r2SCAN+U predicts that Mn<sub>3</sub>OF<sub>5</sub> (space group C2/m) has a total spin moment per formula unit of 4.00 μB.
GGA-PBE gives CsKMnH<sub>6</sub> (cesium potassium manganese hydride) (space group F-43m) (remark: another spin order may be lower) a magnetic moment per formula unit of 3.00 μB.
r2SCAN+rVV10 gives Sn(BH<sub>4</sub>)<sub>2</sub> (space group C2) a total moment μ<sub>tot</sub> of 0.00 μB per formula unit.
rev-vdW-DF2 gives NbV<sub>2</sub>S<sub>5</sub>Se (space group P3m1) (remark: another spin order may be lower) a magnetic moment per formula unit of 1.23 μB.
DFT-LDA predicts that CsCl-type FeRh has a net moment per formula unit of 4.24 μB.
r²SCAN gives Sc<sub>6</sub>GaTe<sub>2</sub> (scandium gallium telluride) (space group P-62m) a magnetic moment of 0.00 μB/formula unit.
r²SCAN gives double perovskite Pr<sub>2</sub>MgIrO<sub>6</sub> (remark: 4f moments left out; the magnetic order is undecided) a total magnetic moment per formula unit of 1.0 μB.
r2SCAN+U gives Rb<sub>2</sub>ZnCo<sub>3</sub>F<sub>12</sub> (rubidium zinc cobalt fluoride) (space group P-1) a magnetic moment of 3.00 μB/formula unit.
GGA-PBE predicts that CeP (cerium phosphide) (space group Fm-3m) has a magnetic moment per formula unit of 0.6 μB.
HISS predicts that intermetallic CoNi<sub>4</sub> (space group I4/m) has a magnetic moment per formula unit of 4.86 μB.
r2SCAN+U predicts that Rb<sub>2</sub>NaUCl<sub>6</sub> (rubidium sodium uranium chloride) (space group P2<sub>1</sub>/c) has a total moment μ<sub>tot</sub> of 3.0 μB per formula unit.
r²SCAN predicts that Cu3InO6 (space group Ia-3) (remark: the magnetic order is undecided) has a magnetic moment of 0.32 μB/formula unit.